Task: estimate the derived from HSE06, and from the study of doping limits (r2SCAN, against HSE06's band edges) result for Mg3BN3 (P63/mmc).
Answer: Fermi energy range ΔE_F between the two doping limits 2.89 eV

Q: What does derived from HSE06, and from the study of doping limits (r2SCAN, against HSE06's band edges) give for orthorhombic lanthanum gallium oxide La3GaO6 (Cmc21)?
A: The Fermi energy range ΔE_F between the two doping limits is 3.39 eV.